Calculated properties

- La$_{3}$Ni$_{4}$P$_{4}$O$_{2}$ [I4/mmm]: r2SCAN meta-GGA average Bader volume per La atom 19.7 Å^3, average Bader volume per Ni atom 12.1 Å^3, average Bader volume per P atom 19.7 Å^3, average Bader volume per O atom 13.0 Å^3
- Zr$_{3}$FeZn$_{2}$ [Cmmm]: r2SCAN meta-GGA average Bader volume per Zr atom 16.0 Å^3, average Bader volume per Fe atom 19.6 Å^3, average Bader volume per Zn atom 19.8 Å^3
- Zr$_{2}$Ga$_{3}$ [Fdd2]: r2SCAN meta-GGA average Bader volume per Zr atom 16.0 Å^3, average Bader volume per Ga atom 19.2 Å^3
- Pd$_{9}$Cu$_{2}$Te [P4/mmm]: r2SCAN meta-GGA average Bader volume per Pd atom 15.4 Å^3, average Bader volume per Cu atom 11.4 Å^3, average Bader volume per Te atom 18.3 Å^3